Computed values

r²SCAN+rVV10 predicts that C18H15FO (Pc) has an energy above hull of 247 meV/atom, a cohesive energy of 5.13 eV/atom and a density of 1.38 g/cm³. r²SCAN+rVV10 gives a film of trigonal Pr2O2S(0001) on cubic Si(111), fit 2 a shortest distance across of 1.69 Å. DFT (r2SCAN) gives BaPdZnIn (R3m) a wavelength (dip in reflectance) of 420 nm and a reflectance (dip in reflectance) of 21 %. DFT (r2SCAN) predicts that the (001) surface of Li3CaGa2 (C2/m) has a surface energy of 0.6 J/m². r²SCAN+D3(BJ) gives elemental fluorine (F) (I-43m) (remark: doubtful) a hole mass (harmonic mean over directions) of 5.407 m_e. r²SCAN+rVV10 predicts that Tl2SbI5 (C2/m) has a theoretical least direct gap with spin-orbit coupling of 0.45 eV. mBEEF gives a film, in (11-20) orientation, of SrAu2AgAl2 (film thickness ~9 Å) a work function of 4.2 eV. r²SCAN + SOC predicts that mobile electrons in CuBe2GaS4 (I-42m) has a Seebeck coefficient at 900 K (doping 1e+18 per cm³) of -663 μV/K, a Seebeck coefficient at 900 K (doping 1e+19 per cm³) of -466 μV/K, a Seebeck coefficient at 900 K (doping 1e+20 per cm³) of -281 μV/K and a Seebeck coefficient at 900 K (doping 1e+21 per cm³) of -134 μV/K. DFT (PBEsol) predicts that TaTiMo5Pd (Immm) (in the TaTiNb5Pd lattice) has a density of states within about 0.2 eV of the Fermi level of 1.065 states/eV per atom. DFT (r2SCAN) predicts that La2SnO5 (Pbam) has a highest polar longitudinal frequency of 606 cm-1. BEEF-vdW gives Sc2HfCu (P4/mmm) (+1% [001] uniaxial strain, lateral dimensions fixed) a density of states within about 0.2 eV of the Fermi level of 1.123 states/eV per atom, a mean Fermi velocity of 2.550 10⁵ m/s, an energy relative to the unstrained cell of 0.714 meV/atom and a uniaxial stress, positive in tension of 1.157 GPa. r²SCAN + SOC gives YAgMgTe3 (P21/m) (remark: The undoped crystal's own electrons and holes change the coefficient by 10 μV/K or more up to 10¹⁸ per cm³ at 600 K and up to 10¹⁹ at 900 K, and the second set's often at heavier doping and lower temperature too. Those values, of which some even have their sign reversed, hang on the gap, and on giving electrons and holes the same relaxation time. r2SCAN usually makes a gap too narrow. HSE06 gives these bands a gap of 0.89 eV) a undoped Seebeck coefficient with scattering by density of states (600 K) of -297 μV/K and a undoped Seebeck coefficient with scattering by density of states (900 K) of -296 μV/K.